compound, space group, functional, frequency of the lowest Γ-point optical mode (negative values denote imaginary frequencies) [1/cm]
Cu1 Ni1 P2 Y1, "I-4m2, #119", GGA-PBEsol, 83.06